DFT-r2SCAN predicts that CaMg4Pd2 in No. 136 has a bandwidth of hyperbolic dispersion of 0.00 eV and an interband ε2 averaged over 800–2500 nm of 37.
DFT-r2SCAN gives CaCu6Zn6 in Immm a bandwidth of hyperbolic dispersion of 0.00 eV and an interband ε2 averaged over 800–2500 nm of 65.
DFT-r2SCAN gives FeAgZn2 in No. 166 a bandwidth of hyperbolic dispersion of 0.00 eV and an interband ε2 averaged over 800–2500 nm of 61.
DFT-r2SCAN gives Pd2Ag in I4/mmm a bandwidth of hyperbolic dispersion of 0.00 eV and an interband ε2 averaged over 800–2500 nm of 37.
DFT-r2SCAN gives Sc3Ag2Zn in No. 164 a bandwidth of hyperbolic dispersion of 0.00 eV and an interband ε2 averaged over 800–2500 nm of 14.
DFT-r2SCAN predicts that LaPdSn3 in No. 107 has a bandwidth of hyperbolic dispersion of 0.00 eV and an interband ε2 averaged over 800–2500 nm of 39.
DFT-r2SCAN gives Y4CuS3 in No. 65 a bandwidth of hyperbolic dispersion of 0.00 eV and an interband ε2 averaged over 800–2500 nm of 24.
r2SCAN+rVV10 gives La6SnSe5 in C2/m a bandwidth of hyperbolic dispersion of 0.00 eV and an interband ε2 averaged over 800–2500 nm of 5.1.
DFT-r2SCAN gives LaNi2Zn10 in No. 69 a bandwidth of hyperbolic dispersion of 0.00 eV and an interband ε2 averaged over 800–2500 nm of 51.
DFT-r2SCAN predicts that Zr6NbAu5 in Cmmm has a bandwidth of hyperbolic dispersion of 0.00 eV and an interband ε2 averaged over 800–2500 nm of 43.
DFT-r2SCAN predicts that Ba3Pd3Ga8 in No. 71 has a bandwidth of hyperbolic dispersion of 0.00 eV and an interband ε2 averaged over 800–2500 nm of 28.
DFT-r2SCAN gives Na2Au2Si in No. 15 a bandwidth of hyperbolic dispersion of 0.00 eV and an interband ε2 averaged over 800–2500 nm of 25.